DFT results

Calculations on α-manganese(III) oxide (Pbca) with PBE+D3 (remark: D3 may have made this false) yield a conventional cell volume of 833.6 Å³ and a number of atoms in the cell of 80. With DFT-PBEsol, we obtain for zinc blende mercury telluride a conventional cell volume (Z = 4) of 275.9 Å³.